Simulation summary

compound & symmetry & case & method & remark & result \\
\hline
Si3PH9 & P21/c, monoclinic & - & r2SCAN+rVV10 shifted to the HSE06 gap & - & static index of refraction (electronic only) 1.81; optical permittivity ε_opt 3.29; refractive index at 589 nm 1.86; long-wavelength birefringence 0.054; Δn at 589 nm 0.060; Abbe number 26 \\
NaYTiO4 & Pbcm & - & DFT (r2SCAN) & has imaginary modes; without LO-TO splitting & highest Γ-point phonon frequency 908 1/cm \\
Al3Mo2Cu & P4/mmm, tetragonal & biaxial ε∥ = -2%, (001) plane & DFT (r2SCAN) & doubtful & elastic strain energy 9.119 meV/atom \\
VSe2/ML ZrNCl junction & - & - & r2SCAN+rVV10 & - & unrelaxed separation energy per unit area 0.240 J m⁻²; interfacial separation d_int 3.39 Å; WF of the contact 5.23 eV; vacuum level shift on adding the 2D layer -0.0928 eV \\
Na5AuSe12 & P21, monoclinic & - & r2SCAN+rVV10 & - & energy offset between the first and second valence bands 0.00 eV \\
ScNiZn11 & C2/m & - & DFT (r2SCAN) & - & worst-axis resistivity scaling figure of merit ρ0 × λ 13.3 ×10⁻¹⁶ Ω m² \\
Rb2CuTaSe4 & Fddd, orthorhombic & copper-on-tantalum antisite defect (Cu(Ta)), at the chemical potential limit most favorable to the defect & r2SCAN+rVV10 with HSE06 band edges & - & formation energy in the +2 charge state with the Fermi level at the valence band maximum 2.02 eV; formation energy in the 0 charge state with the Fermi level at the valence band maximum 1.85 eV; formation energy in the -1 charge state with the Fermi level at the valence band maximum 2.91 eV; formation energy in the -2 charge state with the Fermi level at the valence band maximum 5.03 eV; formation energy in the -3 charge state with the Fermi level at the valence band maximum 8.02 eV \\
CaHfN2 & R-3m & at 600 K & DFT (r2SCAN) & - & frequency below which phonons contribute 50% of κL in 100 nm grains 142 1/cm; frequency below which phonons contribute 90% of κL in 100 nm grains 322 1/cm \\
KNaAs2O6 & C2/c, monoclinic & - & DFT (r2SCAN) & - & average Bader volume of K 17.8 Å^3; average Bader volume of Na 9.6 Å^3; average Bader volume of As 8.5 Å^3; average Bader volume of O 17.5 Å^3 \\
Cu2NiO2 & C2/c, monoclinic & - & DFT (r2SCAN) & - & mean atomic volume 12 Å3/atom \\
Cs2NpBr4F2 & C2/m, monoclinic & - & r2SCAN+U & - & nearest-neighbour bond length d(Np–F) 2.09 Å; nearest-neighbour bond length d(Np–Br) 2.82 Å; nearest-neighbour bond length d(Cs–F) 3.09 Å \\
NbSe2/ML HfS2 junction & - & - & r2SCAN+rVV10 & - & unrelaxed separation energy per unit area 0.256 J m⁻²; interfacial separation d_int 3.34 Å; WF of the contact 5.78 eV; vacuum level shift on adding the 2D layer -0.0471 eV \\
Sr2Bi2O7 & Imma, orthorhombic & bismuth interstitial (Bi(i)) & r2SCAN with HSE06 band edges & further charges may be stable & spectral width of the emission at T = 300 K (e⁻ capture, initial q = +5) 0.34 eV \\
Sr5Mg4In4 & I4/m & - & DFT (r2SCAN) & - & number of 5s electrons per indium atom in filled states 1.7; normalized first moment of the occupied In 5s projected density of states about EF -5.28 eV; number of 5p electrons per indium atom in filled states 3.6; normalized first moment of the occupied In 5p projected density of states about EF -1.27 eV \\
Sc3Au2Zn9 & Immm, orthorhombic & - & DFT (r2SCAN) & - & avg. Bader charge (Sc) 1.56 e; avg. Bader charge (Au) -1.08 e; avg. Bader charge (Zn) -0.28 e \\
Cs2TlInBr6 & Fm-3m & - & r2SCAN+rVV10 & - & nearest-neighbour bond length d(In–Br) 2.67 Å; nearest-neighbour bond length d(Tl–Br) 3.08 Å; nearest-neighbour bond length d(Cs–Br) 4.07 Å \\